Co<sub>2</sub>C (No. 58), neutral vacancy on the cobalt sublattice, Co-rich
functional: r2SCAN
defect formation energy (no ionic relaxation): 1.39 eV
change in net magnetic moment: 0.2 μB

IrSb (P63/mmc), neutral Sb vacancy, Sb-rich
functional: r2SCAN
defect formation energy (no ionic relaxation): 2.97 eV

C<sub>14</sub>H<sub>20</sub>Br<sub>3</sub>IN<sub>2</sub> (No. 15), neutral vacancy on the bromine sublattice, site 8f at 0.19 0.43 0.39, Br-rich
functional: r²SCAN+rVV10
defect formation energy (no ionic relaxation): 1.55 eV
change in net magnetic moment: 1 μB

Ba<sub>3</sub>N (No. 193), neutral vacancy on the nitrogen sublattice, N-rich
functional: r²SCAN+rVV10
defect formation energy (no ionic relaxation): 2.90 eV

TaVO<sub>5</sub> (No. 62), neutral vacancy on the oxygen sublattice, site 4a at 0 0 0, O-rich
functional: r2SCAN
defect formation energy (no ionic relaxation): 6.81 eV
change in net magnetic moment: 0.0 μB

LiBC<sub>4</sub>N<sub>4</sub> (No. 215), neutral vacancy on the boron sublattice, B-rich
functional: r2SCAN
defect formation energy (no ionic relaxation): 11.18 eV
change in net magnetic moment: 1 μB

SrCuP<sub>2</sub>O<sub>7</sub> (No. 14), neutral vacancy on the oxygen sublattice, site 4e at 0.48 0.64 0.15, O-rich
functional: r2SCAN
defect formation energy (no ionic relaxation): 4.81 eV
change in net magnetic moment: 0.0 μB

V<sub>4</sub>CP<sub>2</sub> (No. 189), neutral vacancy on the vanadium sublattice, site 6k at 0.21 0.76 0.5, V-rich
functional: r2SCAN
defect formation energy (no ionic relaxation): 2.63 eV

La4Si7 (C2/m), neutral La vacancy, site 8j at 0.14 0.25 0.37, La-rich
functional: r2SCAN
defect formation energy (no ionic relaxation): 3.59 eV

infinite-layer CaCuO<sub>2</sub>, neutral vacancy on the oxygen sublattice, O-rich
functional: r2SCAN
defect formation energy (no ionic relaxation): 3.30 eV
change in net magnetic moment: 0.0 μB

Ag<sub>6</sub>GeO<sub>4</sub>(SO<sub>4</sub>) (No. 141), neutral vacancy on the silver sublattice, site 8e at 0 0.25 0.11, Ag-rich
functional: r2SCAN
defect formation energy (no ionic relaxation): 0.98 eV
change in net magnetic moment: 0.0 μB

Pd2HoGe2 (I4/mmm, tetragonal), V_Pd^0 center, palladium-rich environment
functional: r2SCAN
defect formation energy (no ionic relaxation): 1.49 eV
change in total magnetic moment excluding 4f moments: 0.0 μB

Zn<sub>4</sub>Se<sub>3</sub>S (No. 160), neutral vacancy on the sulfur sublattice, S-rich
functional: r2SCAN
defect formation energy (no ionic relaxation): 4.62 eV
change in net magnetic moment: 0.0 μB

rhombohedral BiAlO<sub>3</sub>, neutral vacancy on the aluminum sublattice, Al-rich
functional: r2SCAN
defect formation energy (no ionic relaxation): 14.07 eV
change in net magnetic moment: 1 μB

AgMg2AlTe4 (I-42m), neutral Al vacancy, Al-rich
functional: r²SCAN+rVV10
defect formation energy (no ionic relaxation): 4.25 eV
change in net magnetic moment: 1 μB

behierite (TaBO<sub>4</sub>), neutral vacancy on the oxygen sublattice, O-rich
functional: r2SCAN
defect formation energy (no ionic relaxation): 6.23 eV
change in net magnetic moment: 0.0 μB